Simulation summary

| Compound | Symmetry | Theory | Result |
|---|---|---|---|
| Sr₂AuAl₆Si₄ | #166 | DFT (r2SCAN) | mean Bader basin volume (Sr) 19.7 Å³; mean Bader basin volume (Au) 38.4 Å³; mean Bader basin volume (Al) 8.5 Å³; mean Bader basin volume (Si) 38.0 Å³ |
| MnAl2Te4 | I-4 | r²SCAN+rVV10 | mean Bader basin volume (Mn) 17.2 Å³; mean Bader basin volume (Al) 8.6 Å³; mean Bader basin volume (Te) 46.4 Å³ |
| Ca₂Au₂ZnIn₃ | #8 | DFT (r2SCAN) | mean Bader basin volume (Ca) 14.5 Å³; mean Bader basin volume (Au) 28.3 Å³; mean Bader basin volume (Zn) 18.4 Å³; mean Bader basin volume (In) 25.5 Å³ |
| SrPdZrS₃ | #11 | DFT (r2SCAN) | mean Bader basin volume (Sr) 18.3 Å³; mean Bader basin volume (Pd) 18.1 Å³; mean Bader basin volume (Zr) 12.6 Å³; mean Bader basin volume (S) 25.8 Å³ |